DFT results

At the EAM (force field) level, Cu4ZrPd3 in Im-3m shows a volume of the conventional unit cell (16 atoms) of 228.2 Å³.